First-principles data

Task: estimate the r2SCAN+U result for Mn2V2O7 (P21/c).
Answer: elastic tensor component C$_{46}$ -0.2 GPa

Task: estimate the r2SCAN with spin–orbit coupling result for TaV2AuN (P4/mmm).
Answer: orbital moment μ$_L$ of V for spins parallel to the c axis -0.039 μB

Q: What does r2SCAN meta-GGA give for HfRh3Al2 (P4/mmm)?
A: The N_5d(E$_F$) of Hf in states/(eV·Hf atom) is 0.63, the N_4d(E$_F$) of Rh in states/(eV·Rh atom) is 0.28 and the N_3p(E$_F$) of Al in states/(eV·Al atom) is 0.14.

Task: estimate the HSE06 hybrid DFT result for KCuZnTe2 (I-4m2).
Answer: calculated band gap 1.80 eV

Q: What does r2SCAN meta-GGA give for YTaFe$_4$ (F$\bar{4}$3m)?
A: The D(E$_F$) is 0.59 per eV per atom.

Task: estimate the DFT-LDA result for WMoIrPt (Pmmm).
Answer: calculated band gap 0.00 eV

Task: estimate the r2SCAN meta-GGA result for Rh$_5$Ir$_4$Pt (P4/mmm).
Answer: real dielectric function ε$_1$(633 nm) -32 and imaginary part of the dielectric constant at a wavelength of 633 nm 37

Task: estimate the r2SCAN with HSE06 band edges result for the point defect S$_{P}$ in Na$_3$BP$_2$ (P2$_1$/c) (Wyck. 4e, frac. coords 0.0 0.72 0.36, defect's lowest-energy growth limit).
Answer: formation energy in the +1 charge state with the Fermi level at the valence band maximum 0.36 eV, formation energy in the 0 charge state with the Fermi level at the valence band maximum 1.81 eV and formation energy in the -1 charge state with the Fermi level at the valence band maximum 4.37 eV